Calculated properties

[r2SCAN] Ga3Y5 (space group P63/mcm, No. 193): cell volume (Z = 2) = 424.5 Å³
[PBE] B2 RhY: cell volume = 40.53 Å³, number of formula units Z = 1
[r2SCAN+rVV10] Pb3Ta2O8 (space group R-3m): cell volume (hexagonal axes) = 620.6 Å³, number of atoms in the cell = 39
[vdW-DF-cx] Au4Pd (space group Immm, No. 71): cell volume = 169.0 Å³, number of formula units Z = 2
[GFN1-xTB (tight binding)] GaInN2 (space group P3m1, No. 156): cell volume = 59.94 Å³, number of formula units Z = 1
[r2SCAN] FeCm4OS6 (space group P63mc, No. 186): cell volume = 488.9 Å³, number of atoms in the cell = 24
[r2SCAN] La2ZnGa2 (space group C2/m): cell volume (Z = 4) = 492.7 Å³
[r2SCAN+rVV10] Bi2SmO4I (space group P4/mmm, No. 123): cell volume = 149.4 Å³, number of atoms in the cell = 8, volume per atom = 18.68 Å³